First-principles data

1. Co2Fr5O7 (Fmmm): r2SCAN+U magnetic moment per formula unit 0.00 μB
2. FePt2W (P4/mmm): HSE06 hybrid DFT (remark: other calculations of this phase find no net moment) total magnetic moment per formula unit 3.54 μB
3. Y2SnSe4 (R-3m): r2SCAN meta-GGA net moment 0.00 μB/formula unit
4. Cr2Sn6Ti (C222): WC (remark: another spin order may be lower) net moment 4.95 μB/formula unit
5. MoO8Sr4V (Cmmm): PBE+U (remark: another spin order may be lower) magnetic moment 3.00 μB per formula unit
6. GdPt (Pnma): DFT (PBEsol) magnetic moment 7.1 μB per formula unit
7. MoAs2Te2O10 (C2/c): r2SCAN+rVV10 net moment per formula unit 0.00 μB
8. BrCl (Cmcm): optB86b-vdW total spin moment 0.00 μB per formula unit